Within r2SCAN, CaNiF6 (space group R-3) (+4.5% uniaxial strain along [1-100], other dimensions held) is found to have a lowest q = 0 optical phonon frequency ν_opt (minus sign if imaginary) of 106.8 cm^-1, an average ε_∞ of 2.622 and a directionally averaged long-wavelength refractive index of 1.619.
CaCdZn2S4 (space group Amm2) (-0.75% uniaxial strain along [100]) was studied in PBEsol, where its lowest q = 0 optical phonon frequency ν_opt (minus sign if imaginary) equals 43.05 cm^-1, its average ε_∞ equals 5.679 and its directionally averaged long-wavelength refractive index equals 2.383.
monoclinic In4AsPSb2 (space group Cm) was studied in PBEsol, where its lowest q = 0 optical phonon frequency ν_opt (minus sign if imaginary) equals 32.79 cm^-1.
Within PBEsol, trigonal KRuAlH6 (space group P312) is found to have a lowest q = 0 optical phonon frequency ν_opt (minus sign if imaginary) of 79.11 cm^-1.